At the r2SCAN meta-GGA level, Hf3Ti2As3 (hafnium titanium arsenide) (P6_3/mcm) shows a unit cell volume (Z = 2) of 277.3 Å³ and a volume per atom of 17.33 Å³.

According to MACE-MPA-0+D3(BJ) (machine-learned potential), In3Al2As5 (indium aluminum arsenide) (Cm) has a cell volume V (20 atoms) of 520.6 Å³.

According to r2SCAN+rVV10, BaAlPbH (barium aluminum lead hydride) (P3m1) has a unit cell volume of 99.20 Å³ and a number of atoms in the cell of 4.

According to HSE06 hybrid DFT, GaAlTe2 (gallium aluminum telluride) (P-6m2) has a unit cell volume of 269.2 Å³, a number of atoms in the cell of 8 and a volume per atom of 33.65 Å³.

According to DFT-LDA, LiS (P-1) has a cell volume of 66.59 Å³ and a number of atoms in the cell of 4.

According to PET-OMat-S (machine-learned potential), Fe7Co2Al3 intermetallic (Cm) has a conventional cell volume (Z = 2) of 280.8 Å³ and a volume per atom of 11.70 Å³.

According to r2SCAN+rVV10, La3Cu4Ge4 (lanthanum copper germanide) (Immm) has a unit-cell volume of 429.9 Å³, a number of atoms in the cell of 22 and a volume per atom of 19.54 Å³.

According to HSE06 hybrid DFT, V8CrTa intermetallic (C2/m) has a volume of the conventional unit cell (20 atoms) of 267.5 Å³.

At the DFT (PBEsol) level, NbPt2 intermetallic (I4/mmm) shows a unit-cell volume (6 atoms) of 95.67 Å³.

At the r2SCAN+rVV10 level, C10H4Br4N2 (P-1) shows a unit cell volume of 606.4 Å³ and a number of atoms in the cell of 40.

At the DFT (PBE) level, GeSi4C5 (R3m) shows a volume of the unit cell (hexagonal axes) of 324.9 Å³ and a number of formula units Z of 3.

According to DFT (PBE), W3Mo5N8 (tungsten molybdenum nitride) (Cm) has a cell volume V of 325.2 Å³, a number of formula units Z of 2 and a volume per atom of 10.16 Å³.

According to r2SCAN+rVV10, Y3Bi2Te (yttrium bismuth telluride) (Immm) has a unit cell volume of 365.0 Å³ and a number of formula units Z of 2.

At the r2SCAN meta-GGA level, Ca3Au3Zn intermetallic (C2/m) shows a unit cell volume of 666.4 Å³ and a number of atoms in the cell of 28.

At the HSE06 hybrid DFT level, CoNi7B4 (Cmm2) (remark: doubtful) shows a volume of the unit cell of 207.6 Å³ and a number of atoms in the cell of 24.

At the DFT (PBEsol) level, platinum digermanide (Fm-3m) shows a conventional cell volume (Z = 4) of 215.8 Å³.

At the r2SCAN meta-GGA level, Li2CaC4 (lithium calcium carbide) (Pnma) shows a unit-cell volume (28 atoms) of 365.4 Å³ and a volume per atom of 13.05 Å³.

At the DFT (PBEsol) level, YCo2Zn intermetallic (Pmma) shows a unit-cell volume (8 atoms) of 124.3 Å³.

According to HISS, YIn3C3 (P63/mmc) has a unit cell volume (14 atoms) of 222.7 Å³ and a volume per atom of 15.90 Å³.

According to DFT (PBEsol), Tl3GaS4 (I422) has a unit cell volume (Z = 2) of 383.0 Å³ and a volume per atom of 23.94 Å³.

At the DFT (PBEsol) level, Pb2Ge7Si3 (P3m1) shows a volume of the conventional unit cell of 294.9 Å³ and a number of formula units Z of 1.

According to r2SCAN meta-GGA, YMgNi4 (F-43m) has a unit-cell volume (24 atoms) of 334.8 Å³ and a volume per atom of 13.95 Å³.

According to PET-OMat-S (machine-learned potential), MnP-type palladium monosilicide has a volume of the conventional unit cell (Z = 4) of 120.4 Å³.

At the r2SCAN+U+rVV10 level, K5Fe3Cl12 (potassium iron chloride) (Fmm2) shows a unit-cell volume of 2186 Å³ and a number of atoms in the cell of 80.